| Crystal | Symmetry | System | Functional | Remark | Debye temperature (elastic) [K] |
|---|---|---|---|---|---|
| MgZn2HgSTe3 | Pm, monoclinic | - | SOGGA | - | 194.6 |
| VPd2Zn | P4/mmm, tetragonal | - | PBEsol | - | 409.6 |
| Ba6SnGeO2 | Fm-3m | - | LDA | - | 238.2 |
| CaPdAl2Ge | Fmm2 | - | PBEsol | - | 392.7 |
| CaSnSe2 | R-3m, rhombohedral | - | BEEF-vdW | - | 262.2 |
| Fr3KCl4 | Cmmm, orthorhombic | - | PBEsol | - | 119.8 |
| Ni2CuTi5 | Imm2 | on the lattice of Ni2CuAl5 | PBEsol | - | 326.8 |
| Zn7Ga3 | P-1, triclinic | - | r2SCAN | - | 215.2 |
| MoNi3Cu2Pd2 | Pmm2, orthorhombic | 1 + 1 superlattice | PET-OMat-S (machine-learned potential) | - | 336.0 |
| PbCdSTe | R3m, rhombohedral | - | LDA | - | 135.9 |
| Zr2AuC | R-3m | - | PBEsol | - | 352.8 |
| TiRh2Cu | P4/mmm, tetragonal | - | PBEsol | - | 439.8 |
| CaGeAs2O8 | C2/m | - | PBEsol | - | 477.6 |
| TiNbCo4 | F-43m, cubic | 1 + 1 superlattice | SevenNet-0 (machine-learned potential) | - | 370.7 |
| La2Pt2Hg | Immm, orthorhombic | - | r2SCAN | doubtful: it relaxed to a cell whose proportions differ from the given one's by over 8% | 160.7 |
| CsRbLi2Te2 | P4mm, tetragonal | - | PBEsol | - | 162.0 |